Simulation summary

According to HSE06+D3, Be1 Cu1 Ga1 Se3 [#20] has a cell volume V (Z = 4) of 467.8 Å³ and a volume per atom of 19.49 Å³.
According to HSE, Co1 Ge2 Zr1 [#129] has a cell volume V of 126.8 Å³, a number of atoms in the cell of 8 and a volume per atom of 15.84 Å³.
At the MACE-MPA-0 (machine-learned potential) level, Hf1 O8 Si1 Zr2 [#35] shows a cell volume V of 281.0 Å³, a number of formula units Z of 2 and a volume per atom of 11.71 Å³.
At the r2SCAN+rVV10 level, Au1 C4 Rb1 [#69] shows a cell volume V (Z = 8) of 842.9 Å³ and a volume per atom of 17.56 Å³.